First-principles data

Within r2SCAN, Ir5Ta3 (space group Cmmm) is found to have a bulk modulus of 310 GPa.